Calculated properties

Sc6Rh5Pt (Cmmm) by DFT-r2SCAN → bulk resistivity times mean free path along the axis where the product is largest 16.4 ×10⁻¹⁶ Ω m²